Simulation summary

According to r2SCAN+rVV10, La6P2Te3Se in C2/m has an energy above the convex hull of 0.0 meV atom⁻¹, an E_coh of 5.53 eV atom⁻¹, a Fermi-level density of states of 0.39 per eV per atom, a bare electronic specific heat coefficient γ of 11.2 mJ/(mol K²), a ρ of 6.13 g/cm3 and a ΔEf with SOC of -1.969 eV atom⁻¹.

At the harmonic phonons (r2SCAN+U+rVV10, with PBEsol+U's Born charges) level, MnTaOF5·4H2O in P21 shows a ratio of upper to lower edge of the lowest phonon band gap (r2SCAN+U, 1 if no gap) of 1.03, a zero-point energy (r2SCAN+U) of 160.1 meV atom⁻¹, a r2SCAN+U vibrational entropy S_vib at 298 K of 372 J/(mol K) and a phonon heat capacity at 298 K in the harmonic approximation (r2SCAN+U) of 314 J/(mol K).

According to r2SCAN, HfN (hafnium(III) nitride) in P63/mmc has an entropy (298.15 K) of 41.46 J/(mol K). In experiments on HfN (cubic, Fm-3m), the standard entropy is 45.2 J/(mol K) (298 K).

At the r2SCAN level, ScCu2Ag in Fm-3m shows an energy above the convex hull of 108 meV atom⁻¹, an E_coh of 3.81 eV atom⁻¹, a Fermi-level density of states of 0.60 per eV per atom, a bare electronic specific heat coefficient γ of 5.64 mJ/(mol K²) and a ρ of 7.59 g/cm3.

According to r2SCAN, La2Pd3ZnSn4 in P-4m2 has an energy above the convex hull of 7 meV atom⁻¹, an E_coh of 4.26 eV atom⁻¹, a Fermi-level density of states of 0.38 per eV per atom, a bare electronic specific heat coefficient γ of 9.1 mJ/(mol K²), a ρ of 8.29 g/cm3 and a ΔEf with SOC of -0.792 eV atom⁻¹.

According to r2SCAN, AgZnAsO4 in I-4 has an entropy of lattice vibrations at 50 K of 30.8 J/(mol K), an entropy of lattice vibrations at 100 K of 70.0 J/(mol K), an entropy of lattice vibrations at 200 K of 134.4 J/(mol K), an entropy of lattice vibrations at 298 K of 183.4 J/(mol K), an entropy of lattice vibrations at 600 K of 288.4 J/(mol K) and an entropy of lattice vibrations at 1000 K of 372.4 J/(mol K).

According to PBEsol+DMFT, Rh2Co3Ru in P-1 has a linear specific heat coefficient γ of 51.894 mJ/(mol K²).

According to r2SCAN, Pd3Pt2Au3 in Immm has an energy above the convex hull of 45 meV atom⁻¹, an E_coh of 4.28 eV atom⁻¹, a Fermi-level density of states of 1.01 per eV per atom, a bare electronic specific heat coefficient γ of 19.04 mJ/(mol K²), a ρ of 16.95 g/cm3 and a ΔEf with SOC of -0.051 eV atom⁻¹.

At the r2SCAN level, CaPd5B2 in Immm shows an energy above the convex hull of 106 meV atom⁻¹, an E_coh of 4.77 eV atom⁻¹, a Fermi-level density of states of 0.19 per eV per atom, a bare electronic specific heat coefficient γ of 3.60 mJ/(mol K²) and a ρ of 8.56 g/cm3.

At the r2SCAN level, Ni2InAs in Pbcm shows an energy above the convex hull of 18 meV atom⁻¹, an E_coh of 3.90 eV atom⁻¹, a Fermi-level density of states of 0.55 per eV per atom, a bare electronic specific heat coefficient γ of 5.24 mJ/(mol K²) and a ρ of 8.29 g/cm3.

According to r2SCAN, ZrVMo14 in Cmmm has an energy above the convex hull of 38 meV atom⁻¹, an E_coh of 5.59 eV atom⁻¹, a Fermi-level density of states of 0.52 per eV per atom, a bare electronic specific heat coefficient γ of 19.5 mJ/(mol K²) and a ρ of 9.77 g/cm3.

At the r2SCAN level, orthorhombic dineodymium trisulfide (Nd2S3) shows a heat capacity at constant volume (50 K) of 32.5 J/(mol K), a heat capacity at constant volume (100 K) of 74.0 J/(mol K), a heat capacity at constant volume (200 K) of 107.0 J/(mol K), a heat capacity at constant volume (298 K) of 116.0 J/(mol K), a heat capacity at constant volume (600 K) of 122.5 J/(mol K) and a heat capacity at constant volume (1000 K) of 124.0 J/(mol K). As measured, Nd2S3 (phase not stated) has a heat capacity of 29.281 cal/(mol K) (298 K).

At the r2SCAN level, SrIrPdGaSn in P4/nmm shows an energy above the convex hull of 51 meV atom⁻¹, an E_coh of 4.48 eV atom⁻¹, a Fermi-level density of states of 0.49 per eV per atom, a bare electronic specific heat coefficient γ of 5.80 mJ/(mol K²), a ρ of 9.07 g/cm3 and a ΔEf with SOC of -0.648 eV atom⁻¹.

At the r2SCAN level, Ta2WRu in Fm-3m shows an energy above the convex hull of 0.0 meV atom⁻¹, an E_coh of 7.87 eV atom⁻¹, a Fermi-level density of states of 0.25 per eV per atom, a bare electronic specific heat coefficient γ of 2.32 mJ/(mol K²), a ρ of 16.56 g/cm3 and a ΔEf with SOC of -0.320 eV atom⁻¹.

At the r2SCAN level, ScCuZn in P-62m shows an energy above the convex hull of 0.0 meV atom⁻¹, an E_coh of 3.47 eV atom⁻¹, a Fermi-level density of states of 0.64 per eV per atom, a bare electronic specific heat coefficient γ of 4.50 mJ/(mol K²) and a ρ of 5.99 g/cm3.

According to r2SCAN, MgPd6Te in P4/mmm has an energy above the convex hull of 61 meV atom⁻¹, an E_coh of 3.92 eV atom⁻¹, a Fermi-level density of states of 0.54 per eV per atom, a bare electronic specific heat coefficient γ of 10.24 mJ/(mol K²), a ρ of 10.36 g/cm3 and a ΔEf with SOC of -0.341 eV atom⁻¹.